Calculations on rhombohedral ordered W0.5Mo0.5O3 in R3m, No. 160 with r²SCAN (remark: has imaginary modes) yield a phonon ω_min (imaginary modes negative) of -50 cm⁻¹, an upper limit of the phonon spectrum of 1062 cm⁻¹ and a highest zone-center longitudinal optical phonon frequency of 1062 cm⁻¹. Calculations on I-42m Cu2CdGeTe4(001) on F-43m SiC(100) with r²SCAN+rVV10 with HSE06 band edges yield a ΔEv (film relative to the substrate) of 2.06 eV and a ΔEc (film relative to the substrate) of 0.36 eV. Calculations on V8Cr2Ir in C2/m with r²SCAN yield a reflectance at a wavelength of 450 nm of 56 %, a reflectance at a wavelength of 550 nm of 59 %, a reflectance at a wavelength of 633 nm of 60 % and a reflectance at a wavelength of 650 nm of 60 %. Calculations on Cs4CeAc3Se8 in R-3m with r²SCAN+rVV10 yield an actinium 5f occupation number per atom of 0.4, a VBM-referenced center of mass of the occupied Ac 5f partial DOS of -2.15 eV, a selenium 4p occupation number per atom of 4.8 and a VBM-referenced center of mass of the occupied Se 4p partial DOS of -2.34 eV. With r²SCAN+rVV10, we obtain for rhombohedral SrAgTeI in R-3m, No. 166 an average Bader volume per Ag atom of 23.4 Å3, an average Bader volume per Sr atom of 20.1 Å3, an average Bader volume per Te atom of 39.4 Å3 and an average Bader volume per I atom of 55.3 Å3. Calculations on orthorhombic Mg2Cu3Zn3 in Amm2, No. 38 with r²SCAN yield a ΔHf of -0.1 eV/atom. Calculations on a F atom occupying a Te lattice site in monoclinic RuAsTe in P2_1/c, No. 14 with r²SCAN with HSE06 band edges (remark: further charges may be stable) yield a number of unpaired electrons (q = +1) of 0.00, a number of unpaired electrons (q = 0) of 1 and a number of unpaired electrons (q = -1) of 0.00. With HSE06 + SOC, we obtain for tetragonal InSe in I4/mmm, No. 139 a Seebeck coefficient at zero doping and 300 K with 1/τ(E) ∝ DOS(E) of 26 μV K⁻¹, a Seebeck coefficient at zero doping and 600 K with 1/τ(E) ∝ DOS(E) of -26 μV K⁻¹ and a Seebeck coefficient at zero doping and 900 K with 1/τ(E) ∝ DOS(E) of -60 μV K⁻¹. With r²SCAN, we obtain for HfMn2B2 in I4/mmm an ωp of 2.35 eV, an rms Fermi velocity ⟨v_F²⟩^(1/2) of 2.20 ×10⁵ m/s, a product of resistivity and mean free path of 21.2 ×10⁻¹⁶ Ω m², a plasma frequency along the direction where it is lowest of 2.15 eV, a max. plasma freq. of 2.72 eV and a product of resistivity and electron mean free path along the most favourable axis of 16.1 ×10⁻¹⁶ Ω m². With r²SCAN, we obtain for rhombohedral CuMnTeS in R3m, No. 160 an upper limit of the phonon spectrum of 315 cm⁻¹, an average phonon frequency ⟨ω⟩ of 161 cm⁻¹, a Debye temperature from the mean phonon frequency of 309 K, a widest phononic band gap of 75 cm⁻¹, an energy of zero-point lattice vibrations of 29.9 meV/atom and a cV(298 K) of 0.337 J/(g K). With r²SCAN, we obtain for Na3Y3MnS8 in R-3m a dNN(Mn–S) of 2.44 Å, a dNN(Y–S) of 2.71 Å and a dNN(Na–S) of 2.87 Å. Calculations on triclinic C18H12CuKN2O2(001) surface in P-1, No. 2 (terminated by H (out of CH), with H, H (out of CH), C, C, C, C (out of CH), 2 H, C, C (out of CH) and CH beneath, from the bulk band edges) with r²SCAN+rVV10 yield a surface ionisation energy of 3.9 eV. With r²SCAN+rVV10, we obtain for monoclinic FePdSnGeS4 in Pc, No. 7 a ΔHf of -0.5 eV/atom. Calculations on Rh3PtB in C2/m with r²SCAN yield a dNN(Rh–B) of 2.05 Å and a dNN(Rh–Pt) of 2.73 Å. With r²SCAN + SOC, we obtain for monoclinic ordered Na2.5Li1.5TiS4 in C2/c, No. 15 a r2SCAN-calculated gap including spin-orbit effects of 2.60 eV. With r²SCAN, we obtain for hexagonal LaNi6Ge4 in P-6m2, No. 187 a colour parameter L* of 75, a redness (a*) of 4, a CIE 1976 b* coordinate of 5 and a CIE 1976 a,b chroma of 6. Calculations on orthorhombic ordered HfZr0.5Ti0.5N in Amm2, No. 38 with HSE06 yield an atomic volume of 15 Å3/atom. Calculations on Cl on S's site in BS2 in P21/c with the study of a defect in HSE06 (with r²SCAN+rVV10's lattice and size correction) yield a HSE06 defect acceptor level above the VBM of 1.91 eV and a deepest defect level from the nearest band edge (HSE06) of 1.37 eV. Calculations on trigonal MnSn2I6 in P-31m, No. 162 with r²SCAN+U+rVV10 yield a cV(298 K) of 0.210 J/(g K). Calculations on orthorhombic Li2MgI4 in Cmmm, No. 65 with PBEsol yield a calculated smallest direct gap of 3.473 eV. Calculations on BaMgB2O5 in P21/c with r²SCAN yield an incompressibility of 74 GPa. With optB88-vdW, we obtain for monoclinic NaV2O4 in C2/c, No. 15 a cell parameter a of 11.896 Å, a unit-cell edge length b of 5.626 Å, a lattice parameter c of 4.908 Å and a lattice angle β of 106.17 °. Calculations on In2AlSb3 in Cm with PBEsol (remark: without LO-TO splitting) yield a highest-frequency Γ mode without LO–TO splitting of 224 cm⁻¹. Calculations on hexagonal Ta4V3 in P6/mmm, No. 191 with PBEsol yield an incompressibility of 206 GPa. Calculations on tetragonal Ba2Ca2BiPO in I4mm, No. 107 with r²SCAN+rVV10 and r²SCAN yield an average ħω_LO of 27 meV. Calculations on monoclinic Ag2CdSiTe3S in Cm, No. 8 with r²SCAN+rVV10 and r²SCAN (remark: signs depend on the cell's orientation) yield an e11 of 0.11 C/m2, an e12 of -0.03 C/m2, an e13 of 0.01 C/m2, an e15 of -0.18 C/m2, an e24 of 0.14 C/m2 and an e26 of 0.04 C/m2. Calculations on monoclinic SrAgZnF6 in C2/c, No. 15 with r²SCAN yield an electric field gradient Vzz at Zn of 3.43 ×10²¹ V/m², a ηQ(Zn) of 0.26, an absolute value of the nuclear quadrupole coupling constant of zinc of 10.1 MHz and a highest pure quadrupole resonance frequency of zinc of 2.99 MHz. With r²SCAN + SOC, we obtain for trigonal LiAgSiF6 in P-31c, No. 163 a spin-orbit-induced spin splitting in the valence band of 0.00 meV, an α (VB spin splitting) of 0.00 eV Å, a SOC-induced conduction-band spin splitting of 0.00 meV and a k-linear conduction-band spin-splitting coefficient of 0.00 eV Å. With r²SCAN+rVV10, we obtain for a film of C2/c Nb2O5(100) on Pnma LaRhO3(110) a separation work of 2.21 J m⁻², a shortest interatomic distance across the interface of 1.97 Å and an interface dipole barrier of 2.75 eV. With PBEsol, we obtain for rhombohedral BaZnO2 in R-3m, No. 166 a ΔHf of -2.0 eV/atom. Calculations on BaGaGeH in P3m1 with r²SCAN yield a r.m.s. amplitude of thermal vibration of H along the c-axis at T = 298 K of 0.146 Å and a H RMS displacement ⊥ c at 298 K of 0.155 Å. Calculations on Sr2ScGaS5 in Cmc21 with r²SCAN yield a largest electro-optic tensor element rij of 1.94 pm/V, a largest EO figure of merit n³r of 23.0 pm/V and a largest n³r divided by the dielectric constant along the field of 1.76 pm/V.